crystal  space group  method  smallest principal value of the plasma frequency tensor [eV]  ωp (maximum over directions) [eV]  rms Fermi velocity [10⁵ m/s]  resistivity–mean free path product [10⁻¹⁶ Ω m²]  minimum ρλ over the transport axes [10⁻¹⁶ Ω m²]  resistivity–mean free path product along the least favorable axis [10⁻¹⁶ Ω m²]
Y3PtCd5  P-6, no. 174  DFT-PBEsol  2.43  4.48  3.52  18.5  10.7  29.1
Th2NiC2  I4/mmm, no. 139  DFT-r2SCAN  2.21  2.77  3.89  35.4  27.3  41.5
2H-BaCoO3  -  DFT-r2SCAN  0.77  2.57  1.56  33.3  14.7  90.3